DFT results

- Ba2Ge2Te5 (space group Pna21), Sb on Te's site, site 4a at 0.06 0.68 0.95: r²SCAN+rVV10 with HSE06 band edges number of unpaired spins in charge state 0 1, number of unpaired spins in charge state -1 0.00
- filled skutterudite Fe₄TbP₁₂: r2SCAN average volume of terbium atoms by Bader partitioning 14.9 Å³, average volume of iron atoms by Bader partitioning 10.0 Å³, average volume of phosphorus atoms by Bader partitioning 14.9 Å³
- KSmF4 (space group Pnma), (102) surface, ending in F over KF, from the bulk band edges: HSE06 (remark: 4f levels left out) E_vac − E_VBM 8.97 eV
- ScCo6Ge6 (space group P-62m): r2SCAN Co quadrupolar coupling magnitude 14.1 MHz, Co NQR frequency ν_NQR (highest line) 2.98 MHz
- amorphous As₃₈Te₆₂ (at.%): r²SCAN+rVV10 (remark: a learned potential made the glass; this method failed its lab check; its conductivities tend to be low) Allen-Feldman thermal conductivity at 100 K 0.130 W/m·K, Allen-Feldman thermal conductivity at 150 K 0.135 W/m·K, Allen-Feldman thermal conductivity at 200 K 0.137 W/m·K, Allen-Feldman thermal conductivity at 250 K 0.138 W/m·K, Allen-Feldman thermal conductivity at 400 K 0.139 W/m·K, Allen-Feldman thermal conductivity at 500 K 0.139 W/m·K
- tetragonal Fe₂LuSi₂ (space group #139): r2SCAN Curie transition temperature 1010 K, TMF 1700 K, Weiss constant θ 1700 K, magnon bandwidth 775 meV
- monoclinic SnIn₃Ir₂Ba₂ (space group #8): r2SCAN stiffness matrix element C44 53.7 GPa, stiffness matrix element C55 28.6 GPa, stiffness matrix element C66 25.7 GPa, stiffness matrix element C15 0.0 GPa, stiffness matrix element C25 1.6 GPa, stiffness matrix element C35 -0.4 GPa
- cubic Sc₂O₃ (scandium(III) oxide) (space group #206), As hopping between interstitial positions, bixbyite, +5 charge state: r2SCAN (remark: r2SCAN's barrier changed by -0.57 eV from the smaller supercell to the larger, so it may not be converged in the cell's size) 3D migration barrier 1.67 eV
- rhombohedral CrV₃ (space group #166): r2SCAN product of resistivity and electron mean free path along the least favourable axis 10.6 ×10⁻¹⁶ Ω m²
- tetragonal MgGeSb₂ (space group #122): r²SCAN+rVV10 average volume per atom 31.0 Å³ per atom
- orthorhombic HgBa₂S₃ (space group #62), temperature: 300: Boltzmann equation in the hybrid HSE06 orientationally averaged κph at room temperature from the BTE with HSE06 force constants 1.02 W/m·K, smallest eigenvalue of κ_lat (HSE06, phonon BTE, T = 300 K) 0.76 W/m·K, max-to-min anisotropy ratio of the phonon thermal conductivity at room temperature from HSE06 BTE calculations 1.87, mean relative phonon linewidth at room temperature (BTE, HSE06) 4.64 %, fractional contribution of the wave-like channel to κph at room temperature (BTE, HSE06 force constants) 15.08 %
- 1L-SnSe₂/1L-BiTeI: r²SCAN+rVV10 interface binding energy 11.21 meV/Å², interlayer distance 3.598 Å
- cotunnite-type lead dibromide(101) surface, Br termination above Pb: r²SCAN+rVV10 change in distance of the outermost Br atoms from the slab midplane on relaxation 0.04 Å
- monoclinic Na₃NbO₄ (trisodium niobate) (space group #13), gap: G0W0: the Bethe-Salpeter equation (on r²SCAN's bands) S1 exciton binding energy (BSE) 1.794 eV, first bright exciton energy above S1 68 meV, offset above S1 of the lowest singlet exciton that is not optically dark 30 meV, total oscillator strength f_tot of the first bright exciton 0.11 per nm³, oscillator strength of the first bright exciton along its strongest polarization direction 0.3 per nm³, singlet–triplet exchange splitting of the lowest exciton 511.3 meV
- trigonal TiLaSbO₆(112̄0) surface (space group #149), 2 O termination above O: r2SCAN position of filled surface states above the valence band edge 0.35 eV, directionally averaged tensile surface stress 0.9 N/m
- I-42d CuInTe2(103) on I-42d AgGaTe2(103), fit 2: HSE06 (remark: not checked against measurements) valence band offset (CuInTe₂ relative to AgGaTe₂) 0.21 eV, conduction band offset (CuInTe₂ relative to AgGaTe₂) -0.02 eV